Q: What does DFT (r2SCAN) give for CaMnSe2 (R-3m)?
A: The phonon free energy F_ph(50 K) is 25 meV atom⁻¹, the phonon free energy F_ph(100 K) is 20 meV atom⁻¹, the phonon free energy F_ph(200 K) is -2 meV atom⁻¹, the phonon free energy F_ph(298 K) is -36 meV atom⁻¹, the phonon free energy F_ph(600 K) is -182 meV atom⁻¹ and the phonon free energy F_ph(1000 K) is -437 meV atom⁻¹.

Task: estimate the DFT (r2SCAN) result for α-CdCrO4.
Answer: phonon free energy F_ph(50 K) 71 meV atom⁻¹, phonon free energy F_ph(100 K) 69 meV atom⁻¹, phonon free energy F_ph(200 K) 57 meV atom⁻¹, phonon free energy F_ph(298 K) 38 meV atom⁻¹, phonon free energy F_ph(600 K) -57 meV atom⁻¹ and phonon free energy F_ph(1000 K) -236 meV atom⁻¹

Task: estimate the r2SCAN+U result for AgCr(SO4)2 (C2/m).
Answer: phonon free energy F_ph(50 K) 91 meV atom⁻¹, phonon free energy F_ph(100 K) 89 meV atom⁻¹, phonon free energy F_ph(200 K) 79 meV atom⁻¹, phonon free energy F_ph(298 K) 62 meV atom⁻¹, phonon free energy F_ph(600 K) -19 meV atom⁻¹ and phonon free energy F_ph(1000 K) -178 meV atom⁻¹

Q: What does DFT (r2SCAN) give for YNiGa4 (Cmcm)?
A: The phonon free energy F_ph(50 K) is 27 meV atom⁻¹, the phonon free energy F_ph(100 K) is 23 meV atom⁻¹, the phonon free energy F_ph(200 K) is 2 meV atom⁻¹, the phonon free energy F_ph(298 K) is -29 meV atom⁻¹, the phonon free energy F_ph(600 K) is -171 meV atom⁻¹ and the phonon free energy F_ph(1000 K) is -417 meV atom⁻¹.